Compound & Space group & Functional & Result \\
\hline
Li$_{4}$PbFeO$_{6}$ & C2, #5 & r²SCAN+U & NN Fe–O separation 1.85 Å; NN Li–O separation 2.00 Å; NN Pb–O separation 2.12 Å \\
La$_{3}$Ni$_{2}$PtZn$_{3}$ & P-62m, #189 & r2SCAN & NN Pt–Zn separation 2.63 Å; NN Ni–Zn separation 2.86 Å; NN La–Ni separation 2.96 Å \\
Mg3CrN3 & P63/mmc & r2SCAN & NN Cr–N separation 1.77 Å; NN Mg–N separation 2.11 Å \\
CuZnP$_{2}$O$_{7}$ & P-1, #2 & r²SCAN+U & NN P–O separation 1.50 Å; NN Cu–O separation 1.94 Å; NN Zn–O separation 2.01 Å \\
SmErIn$_{2}$Se$_{4}$ & P2/m, #10 & r²SCAN+rVV10 & NN Er–Se separation 2.84 Å; NN Sm–Se separation 2.91 Å; NN In–Se separation 3.22 Å \\
C$_{8}$H$_{8}$N$_{2}$O$_{4}$ & P-1, #2 & r²SCAN+rVV10 & NN H–N separation 1.02 Å; NN C–H separation 1.08 Å; NN C–O separation 1.21 Å; NN O–N separation 1.23 Å; NN C–N separation 1.37 Å \\
CrFe$_{5}$ & Cmmm, #65 & r2SCAN & smallest iron–iron separation d$_{min}$ 2.46 Å; NN Cr–Fe separation 2.48 Å \\
MgZr$_{2}$Al & P4/mmm, #123 & r2SCAN & NN Zr–Al separation 2.94 Å; smallest magnesium–magnesium separation d$_{min}$ 3.02 Å \\
TlSb3S5 & P21/c & r²SCAN+rVV10 & NN Sb–S separation 2.44 Å; NN Tl–S separation 3.04 Å \\
In5Ga3 & Cmmm & r2SCAN & smallest gallium–gallium separation d$_{min}$ 2.79 Å; NN In–Ga separation 3.09 Å; smallest indium–indium separation d$_{min}$ 3.20 Å \\
Tl$_{5}$InCl$_{6}$ & C2/m, #12 & r²SCAN+rVV10 & NN In–Cl separation 3.16 Å; NN Tl–Cl separation 3.18 Å \\
Ti$_{5}$Ir$_{4}$Pt & P4/mmm, #123 & r2SCAN & NN Ti–Ir separation 2.67 Å; NN Ti–Pt separation 2.80 Å \\